Calculated properties

r²SCAN predicts that La2Ni3P4 (No. 115) has a unit-cell volume of 150.0 Å³ and a number of formula units Z of 1.

PET-OMat-S (machine-learned potential) gives PtNi5 (No. 187) a volume of the unit cell of 71.39 Å³ and a number of atoms in the cell of 6.

optB88-vdW predicts that Hf2ZrGa3 (No. 65) has a cell volume (Z = 2) of 221.4 Å³ and a volume per atom of 18.45 Å³.

GGA-PBEsol predicts that B2NSb (R3m) has a conventional cell volume (hexagonal axes) of 141.8 Å³ and a number of formula units Z of 3.